DFT results

formula  symmetry  system  method  DOS near E_F (about ±0.2 eV) [states/eV per atom]
LaMgNi2Ga2  No. 164  P = 6 GPa  r2SCAN+rVV10  0.539